Simulation summary

With PET-OMAD-S (machine-learned potential), we obtain for Hf2TaC2N in #164 a formation enthalpy of -1.29 eV atom⁻¹.

Calculations on MgCl2 in #62 with r²SCAN yield a formation enthalpy of -2.15 eV atom⁻¹. When MgCl2 (hexagonal, R-3m) is measured, the formation enthalpy is -641.3 kJ/mol (298 K).